DFT results

1. CoPt4Cu2 [Cmmm, #65]: r²SCAN imaginary part of the dielectric constant due to interband transitions at 3 eV 12, imaginary part of the dielectric constant due to interband transitions at 5 eV 4.8
2. Ca2ZnIn3 [Cm, #8]: r²SCAN imaginary part of the dielectric constant due to interband transitions at 0.5 eV 24, imaginary part of the dielectric constant due to interband transitions at 0.75 eV 33, imaginary part of the dielectric constant due to interband transitions at 1 eV 25, imaginary part of the dielectric constant due to interband transitions at 1.25 eV 22, imaginary part of the dielectric constant due to interband transitions at 1.5 eV 25, imaginary part of the dielectric constant due to interband transitions at 2 eV 29
3. Sc3Sn [I4/mmm, #139]: r²SCAN imaginary part of the dielectric constant due to interband transitions at 0.5 eV 34, imaginary part of the dielectric constant due to interband transitions at 0.75 eV 38, imaginary part of the dielectric constant due to interband transitions at 1 eV 28, imaginary part of the dielectric constant due to interband transitions at 1.25 eV 23, imaginary part of the dielectric constant due to interband transitions at 1.5 eV 19, imaginary part of the dielectric constant due to interband transitions at 2 eV 19
4. La4InTe2Se [P2/m]: r2SCAN+rVV10 imaginary part of the dielectric constant due to interband transitions at 0.5 eV 24, imaginary part of the dielectric constant due to interband transitions at 0.75 eV 24, imaginary part of the dielectric constant due to interband transitions at 1 eV 19, imaginary part of the dielectric constant due to interband transitions at 1.25 eV 14, imaginary part of the dielectric constant due to interband transitions at 1.5 eV 11, imaginary part of the dielectric constant due to interband transitions at 2 eV 7.4
5. BaAg6Bi2 [P4/mmm, #123]: r2SCAN+rVV10 imaginary part of the dielectric constant due to interband transitions at 3 eV 14, imaginary part of the dielectric constant due to interband transitions at 5 eV 5.0
6. CaAg3Te3 [R-3]: r2SCAN+rVV10 imaginary part of the dielectric constant due to interband transitions at 0.5 eV 22, imaginary part of the dielectric constant due to interband transitions at 0.75 eV 11, imaginary part of the dielectric constant due to interband transitions at 1 eV 6.1, imaginary part of the dielectric constant due to interband transitions at 1.25 eV 3.7, imaginary part of the dielectric constant due to interband transitions at 1.5 eV 1.8, imaginary part of the dielectric constant due to interband transitions at 2 eV 0.18
7. La2Zn6Ga3 [P-62m, #189]: r²SCAN imaginary part of the dielectric constant due to interband transitions at 3 eV 15, imaginary part of the dielectric constant due to interband transitions at 5 eV 8.0
8. Ca2Ir2ZnGa3 [Cm]: r²SCAN imaginary part of the dielectric constant due to interband transitions at 3 eV 9.2, imaginary part of the dielectric constant due to interband transitions at 5 eV 4.6
9. MnCu4Al [Cmmm, #65]: r²SCAN imaginary part of the dielectric constant due to interband transitions at 3 eV 13, imaginary part of the dielectric constant due to interband transitions at 5 eV 8.0
10. Al8Si [I4/mmm, #139]: r²SCAN imaginary part of the dielectric constant due to interband transitions at 3 eV 8.5, imaginary part of the dielectric constant due to interband transitions at 5 eV 1.7
11. La5Ni6 [Cmmm]: r²SCAN imaginary part of the dielectric constant due to interband transitions at 0.5 eV 62, imaginary part of the dielectric constant due to interband transitions at 0.75 eV 38, imaginary part of the dielectric constant due to interband transitions at 1 eV 33, imaginary part of the dielectric constant due to interband transitions at 1.25 eV 29, imaginary part of the dielectric constant due to interband transitions at 1.5 eV 29, imaginary part of the dielectric constant due to interband transitions at 2 eV 25
12. Pd4Au4Zn [I4/mmm, #139]: r²SCAN imaginary part of the dielectric constant due to interband transitions at 3 eV 11, imaginary part of the dielectric constant due to interband transitions at 5 eV 5.2